Computed values

CdTe (cadmium telluride), (111)-plane biaxial strain: +2.25%, cell clamped out of plane by PET-OMat-S+D3(BJ) (machine-learned potential) => energy relative to the unstrained structure 9.476 meV atom⁻¹, mean in-plane stress σ∥ (positive = tensile) 1.864 GPa
Li2GaAlO4 (space group C2/m), +2% biaxial strain in the (001) plane by PBE => energy relative to the unstrained structure 4.705 meV atom⁻¹, mean in-plane stress σ∥ (positive = tensile) 4.368 GPa
Al2Nb5C3 (space group R-3m, no. 166), (0001)-plane biaxial strain: +2.25%, cell clamped out of plane by PBEsol (remark: doubtful) => energy relative to the unstrained structure 19.57 meV atom⁻¹
AlAs (aluminum arsenide), (111) biaxial strain, ε = -2% by GFN1-xTB (tight binding) => energy relative to the unstrained structure 7.516 meV atom⁻¹, mean in-plane stress σ∥ (positive = tensile) -2.832 GPa
GeSi3 (space group P3m1, no. 156), (0001) biaxial strain, ε = +1.6% by Tersoff (force field) => energy relative to the unstrained structure 6.682 meV atom⁻¹, mean in-plane stress σ∥ (positive = tensile) 3.172 GPa
zinc-blende BP (space group F-43m), +1% uniaxial strain along [111] by LDA => energy relative to the unstrained structure 1.445 meV atom⁻¹, σ (uniaxial, tension positive) 4.145 GPa
Mo (molybdenum), [001], [110] shear strain component = +4.5% by PBEsol (remark: doubtful) => energy relative to the unstrained structure 11.32 meV atom⁻¹
2H-SiC (space group P63mc), -0.8% biaxial strain in the (0001) plane by PBEsol => energy relative to the unstrained structure 2.570 meV atom⁻¹, mean in-plane stress σ∥ (positive = tensile) -4.973 GPa
Al2O3 (alumina) (space group R3m, no. 160), (0001) biaxial strain, ε = -0.75% by PBEsol => energy relative to the unstrained structure 1.846 meV atom⁻¹, mean in-plane stress σ∥ (positive = tensile) -4.321 GPa
TiSiO4 (space group I-4m2), +2.4% uniaxial strain along [110] by PBEsol+U => energy relative to the unstrained structure 4.011 meV atom⁻¹, σ (uniaxial, tension positive) 5.359 GPa
AuLi3 (space group Fm-3m, no. 225), +1.5% [001] uniaxial strain by PET-OMAD-S (machine-learned potential) => energy relative to the unstrained structure 0.087 meV atom⁻¹, σ (uniaxial, tension positive) 0.106 GPa
ZnLa (space group Pm-3m, no. 221), (110) biaxial strain, ε = -1.5% by PET-OMat-S (machine-learned potential) => energy relative to the unstrained structure 3.303 meV atom⁻¹, mean in-plane stress σ∥ (positive = tensile) -1.383 GPa
SnHfS4 (space group P-3m1, no. 164), -0.5% [11-20] uniaxial strain by PET-OMat-S+D3(BJ) (machine-learned potential) => energy relative to the unstrained structure 0.213 meV atom⁻¹, σ (uniaxial, tension positive) -0.636 GPa
AgCu3In2 (space group Amm2), +2.4% biaxial strain in the (001) plane by MACE-MPA-0 (machine-learned potential) => energy relative to the unstrained structure 4.483 meV atom⁻¹, mean in-plane stress σ∥ (positive = tensile) 1.800 GPa
GaAs (gallium arsenide), (001) biaxial strain, ε = -3% by PET-OMAD-S+D3(BJ) (machine-learned potential) => energy relative to the unstrained structure 13.71 meV atom⁻¹, mean in-plane stress σ∥ (positive = tensile) -3.431 GPa
O3-NaScO2 (space group R-3m), +1% biaxial strain in the (0001) plane by r²SCAN => energy relative to the unstrained structure 2.287 meV atom⁻¹, mean in-plane stress σ∥ (positive = tensile) 3.286 GPa
TaN (tantalum nitride) (space group P-62m, no. 189), [11-20], [1-100] shear strain component = +4.5% by PET-OMat-S (machine-learned potential) => energy relative to the unstrained structure 11.45 meV atom⁻¹, τ_shear 6.839 GPa
Al2Ga2InScN6 (space group Cm, no. 8), (100) biaxial strain, ε = +0.5% by PBEsol => energy relative to the unstrained structure 0.506 meV atom⁻¹, mean in-plane stress σ∥ (positive = tensile) 1.433 GPa
cubic barium titanate, +0.5% [110] uniaxial strain by PET-OMAD-S (machine-learned potential) => energy relative to the unstrained structure 0.275 meV atom⁻¹, σ (uniaxial, tension positive) 1.389 GPa
zinc-blende AlP (space group F-43m), +0.75% shear strain between [001] and [110] by PBEsol => energy relative to the unstrained structure 0.213 meV atom⁻¹, τ_shear 0.444 GPa
Ga2CdGeN4 (space group I-4, no. 82), (001) biaxial strain, ε = -0.75% by PBEsol => energy relative to the unstrained structure 1.014 meV atom⁻¹, mean in-plane stress σ∥ (positive = tensile) -1.723 GPa
GaBAs2 (space group P-4m2, no. 115), (001) biaxial strain, ε = -2% by PET-MAD-S 1.6 (machine-learned potential) => energy relative to the unstrained structure 8.766 meV atom⁻¹, mean in-plane stress σ∥ (positive = tensile) -4.027 GPa
GeSSe, sheet, +1.5% biaxial strain in its plane by PET-OMat-S (machine-learned potential) => energy relative to the unstrained structure 4.468 meV atom⁻¹, mean in-plane stress (σxx + σyy)/2 (negative in compression) 1.292 N/m
NiSi3P4 (space group I-42m), +2% biaxial strain in the (001) plane, other dimensions held by SevenNet-0 (machine-learned potential) => energy relative to the unstrained structure 7.440 meV atom⁻¹, mean in-plane stress σ∥ (positive = tensile) 3.248 GPa